DFT results

Crystal & Symmetry & Theory & Result \\
\hline
AgIn2AsSe2 & I-4m2 & DFT-PBEsol & elastic constant C44 22.42 GPa; Poisson's ratio (Hill average) 0.356; longitudinal speed of sound in a polycrystal 3.679 km/s; transverse speed of sound in a polycrystal 1.739 km/s; elastic Debye temperature 192.8 K \\
Zr4SnC2Se & P-6m2 & MACE-MPA-0 (machine-learned potential) & elastic constant C44 94.41 GPa; Poisson's ratio (Hill average) 0.249; longitudinal speed of sound in a polycrystal 6.133 km/s; transverse speed of sound in a polycrystal 3.547 km/s; elastic Debye temperature 453.3 K \\
Mg5HgSSe5 & R3 & PET-MAD-S 1.6 (machine-learned potential) & elastic constant C44 14.43 GPa; Poisson's ratio (Hill average) 0.344; longitudinal speed of sound in a polycrystal 4.229 km/s; transverse speed of sound in a polycrystal 2.059 km/s; elastic Debye temperature 231.8 K \\
Ga4AlP5 & I-4m2 & PET-OMAD-S (machine-learned potential) & elastic constant C44 57.50 GPa; Poisson's ratio (Hill average) 0.265; Vickers hardness (empirical estimate) 6.663 GPa; longitudinal speed of sound in a polycrystal 6.032 km/s; transverse speed of sound in a polycrystal 3.412 km/s; elastic Debye temperature 414.9 K \\
MgBeGe2P4 & I-4 & PET-OMAD-S (machine-learned potential) & elastic constant C44 50.66 GPa; Poisson's ratio (Hill average) 0.282; longitudinal speed of sound in a polycrystal 6.333 km/s; transverse speed of sound in a polycrystal 3.488 km/s; elastic Debye temperature 429.8 K \\
Pd5SnP & P4/mmm & PET-OMAD-S (machine-learned potential) & elastic constant C44 50.04 GPa; Poisson's ratio (Hill average) 0.361; longitudinal speed of sound in a polycrystal 4.755 km/s; transverse speed of sound in a polycrystal 2.219 km/s; elastic Debye temperature 300.0 K \\
chalcopyrite CuBS2 & - & DFT-r2SCAN & elastic constant C44 87.51 GPa; highest zone-centre vibration of the computed cell 653.9 cm⁻¹; Poisson's ratio (Hill average) 0.263; longitudinal speed of sound in a polycrystal 7.247 km/s; transverse speed of sound in a polycrystal 4.112 km/s; elastic Debye temperature 564.1 K \\
potassium calcium triiodide & R-3 & DFT-PBEsol & elastic constant C44 4.94 GPa; highest zone-centre vibration of the computed cell 193.8 cm⁻¹; Poisson's ratio (Hill average) 0.357; longitudinal speed of sound in a polycrystal 2.310 km/s; transverse speed of sound in a polycrystal 1.089 km/s; elastic Debye temperature 103.7 K \\